First-principles data

Q: What does PET-OMat-S (machine-learned potential) give for orthorhombic Zr$_{3}$AgAu$_{5}$Al$_{3}$ (space group Imm2, #44)?
A: The Voigt–Reuss–Hill shear modulus is 22.30 GPa, the Hill-averaged Young's modulus is 63.20 GPa, the VRH Poisson's ratio is 0.417, the polycrystalline longitudinal elastic wave velocity v$_{l}$ is 3.794 km/s, the speed of sound (shear waves, polycrystal) is 1.430 km/s and the Debye characteristic temperature from elastic data is 183.1 K.

Task: estimate the N12 result for trigonal Ba$_{2}$SrAs$_{2}$ (space group P-3m1, #164).
Answer: Voigt–Reuss–Hill shear modulus 13.26 GPa, Hill-averaged Young's modulus 34.83 GPa, elastic stiffness coefficient c$_{11}$ 51.55 GPa, elastic stiffness coefficient c$_{12}$ 29.20 GPa, elastic stiffness coefficient c$_{13}$ 18.71 GPa and elastic stiffness coefficient c$_{33}$ 45.80 GPa

Task: estimate the GGA-PBEsol result for Rb3CoH6 (space group Fm-3m).
Answer: Voigt–Reuss–Hill shear modulus 15.93 GPa, Hill-averaged Young's modulus 39.67 GPa, elastic stiffness coefficient c$_{11}$ 52.39 GPa, elastic stiffness coefficient c$_{12}$ 12.70 GPa and elastic stiffness coefficient c$_{44}$ 13.75 GPa

Q: What does PET-OMAD-S (machine-learned potential) give for tetragonal CuHg$_{2}$InTe$_{4}$ (space group I-42m, #121)?
A: The Voigt–Reuss–Hill shear modulus is 14.10 GPa, the Hill-averaged Young's modulus is 38.22 GPa, the elastic stiffness coefficient c$_{11}$ is 53.37 GPa, the elastic stiffness coefficient c$_{12}$ is 38.89 GPa, the elastic stiffness coefficient c$_{13}$ is 38.59 GPa and the elastic stiffness coefficient c$_{33}$ is 56.34 GPa.

Q: What does PET-OMat-S (machine-learned potential) give for B2 HfRu?
A: The Voigt–Reuss–Hill shear modulus is 98.64 GPa, the Hill-averaged Young's modulus is 253.2 GPa, the elastic stiffness coefficient c$_{11}$ is 384.1 GPa, the elastic stiffness coefficient c$_{12}$ is 100.1 GPa, the elastic stiffness coefficient c$_{44}$ is 77.00 GPa and the VRH Poisson's ratio is 0.283.

Q: What does SevenNet-l3i5 (machine-learned potential) give for orthorhombic HgAg$_{4}$ (space group Immm, #71)?
A: The Voigt–Reuss–Hill shear modulus is 10.41 GPa, the Hill-averaged Young's modulus is 29.97 GPa, the VRH Poisson's ratio is 0.440, the polycrystalline longitudinal elastic wave velocity v$_{l}$ is 2.968 km/s, the speed of sound (shear waves, polycrystal) is 0.972 km/s and the Debye characteristic temperature from elastic data is 123.3 K.

Task: estimate the MACE-MPA-0 (machine-learned potential) result for orthorhombic SrIrRh (space group Imma, #74).
Answer: Voigt–Reuss–Hill shear modulus 52.73 GPa, Hill-averaged Young's modulus 138.8 GPa, VRH Poisson's ratio 0.316, polycrystalline longitudinal elastic wave velocity v$_{l}$ 4.241 km/s, speed of sound (shear waves, polycrystal) 2.201 km/s and Debye characteristic temperature from elastic data 272.7 K

Q: What does PET-OMat-S (machine-learned potential) give for Mg4RhNi2Ag (space group R-3m)?
A: The Voigt–Reuss–Hill shear modulus is 21.55 GPa, the Hill-averaged Young's modulus is 59.75 GPa, the elastic stiffness coefficient c$_{11}$ is 151.6 GPa, the elastic stiffness coefficient c$_{12}$ is 66.02 GPa, the elastic stiffness coefficient c$_{13}$ is 47.04 GPa and the elastic stiffness coefficient c$_{33}$ is 162.5 GPa.